- orthorhombic (NO2)BiF6 (#65): r2SCAN+rVV10 minimum nitrogen–oxygen bond distance d_min 1.11 Å, minimum bismuth–fluorine bond distance d_min 1.99 Å
- orthorhombic LiAlSe2 (#33): r2SCAN rms displacement u_rms of Se along [100] at T = 298 K 0.115 Å, Se rms displacement from equilibrium along b, ⟨u_b²⟩^(1/2), at 298 K 0.110 Å, root-mean-square displacement of selenium along the c axis at 298 K 0.111 Å
- triclinic N2S4O2 (#2): r2SCAN+rVV10 hole effective mass at 7° from the a axis 2.7 m_0, mh* (18° from b) 7.2 m_0, mh* (12° from c*) 21 m_0
- MnHP2O7 (P21/c), (001) surface, ending in Mn over HO4: r2SCAN+U theoretical E_gap at the surface 1.64 eV
- orthorhombic NbFeAs (#62): r2SCAN single-axis rms displacement u_rms (Nb, 298 K) 0.073 Å, single-axis rms displacement u_rms (Fe, 298 K) 0.080 Å, single-axis rms displacement u_rms (As, 298 K) 0.071 Å
- rhombohedral MnGe(BO3)2 (#148): r2SCAN+U CBM effective mass 0.78 m_0
- BaAg2O3 (Pmmn): r2SCAN density 6.50 g/cm^3
- monoclinic CsPmMgTe3 (#11): r2SCAN+rVV10 (remark: 4f levels left out) E above hull 13 meV per atom, density 4.75 g/cm^3, formation energy E_f calculated with spin–orbit coupling (SOC) -1.444 eV atom⁻¹
- orthorhombic Nd3TaO7 (#20): r2SCAN elastic modulus c44 103 GPa, elastic modulus c55 80.3 GPa, elastic modulus c66 72.8 GPa
- SrCaAuP (F-43m): r2SCAN B0 54 GPa
- cubic RbKO (#216): LDA B0 36 GPa
- tetragonal Sr2PbCl6 (#136): r2SCAN+rVV10 minimum strontium–chlorine bond distance d_min 2.87 Å, minimum lead–chlorine bond distance d_min 2.88 Å
- trigonal NaSr4Ni6Zn2Si (#164): r2SCAN+rVV10 density 4.58 g/cm^3, energy above the convex hull of competing phases 20 meV per atom, cohesive energy of the solid 3.54 eV atom⁻¹, electronic DOS g(EF) 0.55 per eV per atom
- monoclinic AuSn4InSb4 (#3), pressurized to 6 GPa: PBEsol length of lattice vector a 6.448 Å, unit-cell parameter b 6.329 Å, length of lattice vector c 6.446 Å, density 8.687 g/cm^3, mean nearest-neighbour distance 2.860 Å, distance from gold to the closest atom in its first coordination shell 2.828 Å
- ScHf5Zr2 (Fmm2): r2SCAN shear modulus of elasticity 56.9 GPa, modulus of elasticity in tension 143 GPa, Poisson's ratio 0.26, density 10.2 g/cm^3, hydrostatic bulk modulus 99.0 GPa, universal anisotropic index 0.01
- Na3Tb2ScTe6 (C2/m): r2SCAN+rVV10 shifted to the HSE06 gap index of refraction at 589 nm for light polarized perpendicular to the ab-plane 2.81, refractive index along the b axis at 589 nm 3.25, RI at 589 nm (along a) 3.25
- cubic Fe13Ga3 (#221), double counting: fixed, bands: r2scan, kelvin: 600: r2SCAN+DMFT at 600 K with a fixed double counting, paramagnetic paramagnetic DMFT band gap 0.0 eV, largest long-time local moment (z component, paramagnetic DMFT) 2.42 μB, largest single-axis instantaneous local moment from dynamical mean-field theory 2.68 μB
- WNi6Ga (P4/mmm), (101) surface, ending in half a plane of NiGa over 2 Ni: r2SCAN isotropic surface stress f (tensile positive) 2.8 N/m
- tetragonal La2Ru3CoAl4 (#115), same cell size and shape as La2Ru3CoGa4: HSE12s D(E) averaged from about 0.2 eV below to about 0.2 eV above EF 0.381 states/eV per atom
- cubic SmCu4Ag (#216), (110)-oriented surface, terminated by a half layer of Cu over SmCu2Ag: r2SCAN electron work function 3.87 eV
- hexagonal Y3PtZn3Si2 (#189): r2SCAN Y 4d projected DOS at the Fermi level (states/eV per Y atom) 0.70, Pt 5d projected DOS at the Fermi level (states/eV per Pt atom) 0.15, Zn 3d projected DOS at the Fermi level (states/eV per Zn atom) 0.011, Si 3p projected DOS at the Fermi level (states/eV per Si atom) 0.19
- trigonal PdPt2Ga6 (#164): r2SCAN principal EFG component Vzz at the Pd site 0.67 ×10²¹ V/m², EFG asymmetry (Pd) 0.00, magnitude of e²qQ/h at the Pd site 10.8 MHz, highest-frequency Pd NQR line 3.23 MHz
- tetragonal FeInTeO6 (#102): r2SCAN+U theoretical band gap 2.28 eV
- monoclinic Rb6I3Br2Cl (#12): r2SCAN+rVV10 E above hull 11 meV per atom, cohesive energy of the solid 3.02 eV atom⁻¹, density 3.48 g/cm^3, formation energy E_f calculated with spin–orbit coupling (SOC) -1.878 eV atom⁻¹
- tetragonal SiS2 (I-42d), +1.6% biaxial strain in the (001) plane: r2SCAN lowest zone-center optical phonon frequency (negative if imaginary) 122.5 cm^-1, mean phonon thermal conductivity κph at a temperature of 300 K 15.03 W m⁻¹ K⁻¹, lattice thermal conductivity perpendicular to the c axis at 300 K 13.97 W m⁻¹ K⁻¹, c-axis phonon thermal conductivity κph at T = 300 K 17.15 W m⁻¹ K⁻¹, orientation-averaged phonon thermal conductivity at 300 K for isotopically pure material 15.30 W m⁻¹ K⁻¹
- 1T-TiSe2, +0.75% [1-100] uniaxial strain: MS2 D(E) averaged from about 0.2 eV below to about 0.2 eV above EF 0.213 states/eV per atom, average electron speed at the Fermi level 3.154 10⁵ m/s
- monoclinic TlSrMnBr5 (#15): r2SCAN+U+rVV10 E above hull 90 meV per atom, density 4.31 g/cm^3, formation energy E_f calculated with spin–orbit coupling (SOC) -1.519 eV atom⁻¹
- trigonal La2Pd3PtIn2 (#156): r2SCAN 450 nm reflectance 40 %, 550 nm reflectance 34 %, 633 nm reflectance 54 %, 650 nm reflectance 57 %
- Ca5As4 (Cmce), at 600 K: r2SCAN+rVV10 frequency at 50% cumulative lattice thermal conductivity for 100 nm grains 55 cm^-1, frequency at 90% cumulative lattice thermal conductivity for 100 nm grains 150 cm^-1
- tetragonal BaCu4VO(PO4)4 (#90): r2SCAN+U shifted to the HSE06 gap energy at which direct absorption first reaches 1 per micrometre 3.37 eV, theoretical optical absorption onset relative to Eg 0.01 eV, energy at which direct absorption first reaches 10 per micrometre 3.37 eV, direct-transition absorption coefficient α(589 nm) 0.00 per μm, ideal solar cell efficiency η (thickness L = 0.5 μm, direct absorption) 1.3 %
- tetragonal Pb6ZrO8 (#139): r2SCAN net magnetic moment μ 0.00 Bohr magnetons per atom
- Ti on InP(001): r2SCAN interfacial energy σ -1.72 J m-2